Computed values

Within r2SCAN, CaSO4 (P6222) (remark: signs depend on the cell's orientation) is found to have an electrons' part of the Pockels coefficient (r41) of 0.00 pm/V.
Ca2SiB2O7 (P-421m) was studied in r2SCAN (remark: signs depend on the cell's orientation), where its electrons' part of the Pockels coefficient (r41) equals -0.10 pm/V and its electrons' part of the Pockels coefficient (r63) equals -0.10 pm/V.
Within r2SCAN and r2SCAN+rVV10, In2Te3 (I41md, no. 109) (remark: signs depend on the cell's orientation) is found to have an electrons' part of the Pockels coefficient (r33) of -1.94 pm/V, an electrons' part of the Pockels coefficient (r13) of 0.69 pm/V and an electrons' part of the Pockels coefficient (r51) of 0.75 pm/V.
MgS (R3m, no. 160) was studied in r2SCAN (remark: signs depend on the cell's orientation), where its electrons' part of the Pockels coefficient (r33) equals -0.27 pm/V, its electrons' part of the Pockels coefficient (r13) equals 0.21 pm/V, its electrons' part of the Pockels coefficient (r51) equals 0.21 pm/V and its electrons' part of the Pockels coefficient (r22) equals 0.11 pm/V.
SrSi7N10 (Pc, no. 7) was studied in r2SCAN (remark: signs depend on the cell's orientation), where its electrons' part of the Pockels coefficient (r33) equals -0.01 pm/V, its electrons' part of the Pockels coefficient (r13) equals 0.22 pm/V, its electrons' part of the Pockels coefficient (r31) equals 0.16 pm/V, its electrons' part of the Pockels coefficient (r11) equals 0.07 pm/V, its electrons' part of the Pockels coefficient (r23) equals -0.05 pm/V and its electrons' part of the Pockels coefficient (r21) equals -0.17 pm/V.
Within r2SCAN, Ba3Ti2O7 (Fmm2, no. 42) (remark: signs depend on the cell's orientation) is found to have an electrons' part of the Pockels coefficient (r33) of -1.92 pm/V, an electrons' part of the Pockels coefficient (r51) of -0.34 pm/V, an electrons' part of the Pockels coefficient (r13) of -0.33 pm/V, an electrons' part of the Pockels coefficient (r23) of -0.85 pm/V and an electrons' part of the Pockels coefficient (r42) of -0.87 pm/V.
ordered W0.25Mo0.75Se2 (P-6m2, no. 187) was studied in r2SCAN and r2SCAN+rVV10 (remark: signs depend on the cell's orientation), where its electrons' part of the Pockels coefficient (r22) equals 0.10 pm/V.
Within r2SCAN, TeO2 (Fdd2) (remark: signs depend on the cell's orientation) is found to have an electrons' part of the Pockels coefficient (r42) of -0.91 pm/V, an electrons' part of the Pockels coefficient (r51) of -0.21 pm/V, an electrons' part of the Pockels coefficient (r33) of -1.89 pm/V, an electrons' part of the Pockels coefficient (r13) of -0.16 pm/V and an electrons' part of the Pockels coefficient (r23) of -0.59 pm/V.
BiTiNbO6 (P1) was studied in r2SCAN (remark: signs depend on the cell's orientation), where its electrons' part of the Pockels coefficient (r13) equals -0.37 pm/V, its electrons' part of the Pockels coefficient (r42) equals -0.24 pm/V, its electrons' part of the Pockels coefficient (r22) equals 0.20 pm/V, its electrons' part of the Pockels coefficient (r23) equals -0.25 pm/V, its electrons' part of the Pockels coefficient (r32) equals 0.08 pm/V and its electrons' part of the Pockels coefficient (r63) equals 0.20 pm/V.
KAg2PS4 (I-42m, no. 121) was studied in r2SCAN (remark: signs depend on the cell's orientation), where its electrons' part of the Pockels coefficient (r41) equals 2.29 pm/V and its electrons' part of the Pockels coefficient (r63) equals 2.01 pm/V.
Within r2SCAN and r2SCAN+rVV10, Ba5As2O2 (Ima2, no. 46) (remark: signs depend on the cell's orientation) is found to have an electrons' part of the Pockels coefficient (r23) of -0.15 pm/V, an electrons' part of the Pockels coefficient (r51) of -1.17 pm/V, an electrons' part of the Pockels coefficient (r33) of -3.10 pm/V, an electrons' part of the Pockels coefficient (r42) of -0.16 pm/V and an electrons' part of the Pockels coefficient (r13) of -1.19 pm/V.
COS (R3m) was studied in r2SCAN and r2SCAN+rVV10 (remark: signs depend on the cell's orientation), where its electrons' part of the Pockels coefficient (r51) equals -0.35 pm/V, its electrons' part of the Pockels coefficient (r13) equals -0.55 pm/V, its electrons' part of the Pockels coefficient (r22) equals -0.48 pm/V and its electrons' part of the Pockels coefficient (r33) equals 0.12 pm/V.
AlNb3(AsO4)6 (R3, no. 146) was studied in r2SCAN (remark: signs depend on the cell's orientation), where its electrons' part of the Pockels coefficient (r33) equals 0.72 pm/V, its electrons' part of the Pockels coefficient (r11) equals 0.36 pm/V, its electrons' part of the Pockels coefficient (r22) equals -0.20 pm/V, its electrons' part of the Pockels coefficient (r41) equals 0.00 pm/V, its electrons' part of the Pockels coefficient (r13) equals -0.11 pm/V and its electrons' part of the Pockels coefficient (r51) equals -0.11 pm/V.
AgIn4AlSe8 (P-42m) was studied in r2SCAN and r2SCAN+rVV10 (remark: signs depend on the cell's orientation), where its electrons' part of the Pockels coefficient (r41) equals 3.29 pm/V and its electrons' part of the Pockels coefficient (r63) equals 3.25 pm/V.
Within r2SCAN, CaTiSi2O7 (C2) (remark: signs depend on the cell's orientation) is found to have an electrons' part of the Pockels coefficient (r41) of 1.18 pm/V, an electrons' part of the Pockels coefficient (r43) of -0.71 pm/V, an electrons' part of the Pockels coefficient (r32) of -0.75 pm/V, an electrons' part of the Pockels coefficient (r52) of 1.18 pm/V, an electrons' part of the Pockels coefficient (r63) of 1.14 pm/V and an electrons' part of the Pockels coefficient (r12) of -0.38 pm/V.